ordered La3PTe0.5Se1.5 (C2/m)
functional: r2SCAN+rVV10
E_form: -2.1 eV/atom

calcium metagermanate (CaGeO3) (C2/c)
functional: DFT (r2SCAN)
elastic tensor component C46: -1.5 GPa